DFT results

| compound | symmetry | theory | result |
|---|---|---|---|
| K3Ni2O4 | Cmcm | r2SCAN+U+rVV10 | volume of the conventional unit cell 562.7 Å³; number of atoms in the cell 36; volume per atom 15.63 Å³ |
| Zn4O3S | #121 | SG4 | unit cell volume 214.6 Å³; number of formula units Z 2 |
| BaTiN2 | #129 | LDA | unit-cell volume 121.9 Å³; number of formula units Z 2 |
| Ca3LuCu | #63 | r2SCAN | cell volume V (20 atoms) 675.6 Å³ |